Simulation summary

HSE06 run on TlLa2SbO7 (space group Imma) finished: calculated band-gap energy = 2.8 eV
HSE06 run on cubic AgRh7 (space group Fm-3m, cubic), +2.4% biaxial strain in the (001) plane finished: calculated band-gap energy = 0.0 eV